DFT results

formula  symmetry  theory  result
La2Ir4AlGe3  P-4m2  DFT-r2SCAN  unit-cell volume 186.7 Å³; number of formula units Z 1
AgGaMg$_{2}$SeTe$_{3}$  Cm, No. 8  DFT-HSE06  unit-cell volume (16 atoms) 488.5 Å³; volume per atom 30.53 Å³